1. Bi₂PdZr₃Hf₃ [P6̄2m], pair: Hf Zr: PET-MAD, in a cluster expansion on structures that the potential relaxed and DFT didn't order–disorder Tc (MLIP cluster expansion) 1290 K, antisite fraction at 1000 K from an MLIP-based cluster expansion 14.4 %, ordering energy ΔE_ord (CE trained on ML potential energies) 52 meV atom⁻¹
2. Al₅NaGe [P4/nmm], pair: Al Ge: PET-MAD, in a cluster expansion on structures that the potential relaxed and DFT didn't (remark: or higher) order–disorder Tc (MLIP cluster expansion) 4000 K, complete disordering temperature (MLIP-based cluster expansion) 4000 K
3. Zr5InSb2 [I4/mcm], pair: In Sb: PET-MAD, in a cluster expansion on structures that the potential relaxed and DFT didn't order–disorder Tc (MLIP cluster expansion) 2176 K, antisite fraction at 1000 K from an MLIP-based cluster expansion 7.2 %, ordering energy ΔE_ord (CE trained on ML potential energies) 46 meV atom⁻¹